Within GGA-PBE, orthorhombic Ho3Hg (space group Pnma) is found to have an enthalpy of formation of -0.22 eV atom⁻¹.
Within r2SCAN meta-GGA, rhombohedral Ca3Au4 (space group R-3) is found to have a hyperbolic bandwidth of 0.00 eV, a chroma C* of 1, a L* value of 80, a CIELAB a* of 1, a b* value of 0.00 and a minimum plasma frequency over polarization directions of 3.48 eV.
Within GGA-PBE, tetragonal BaNi2B2C2 (space group I4/mmm) is found to have a V/N of 12.7 Å^3/atom.
AlPO4 of zeolite framework type ATO at a temperature of 315 K and a pressure of 4 bar (10% CF4 in N2, emptied to 0.02 bar) was studied in VASP (rev-vdW-DF2), where its delta loading equals 0.542 mmol/g.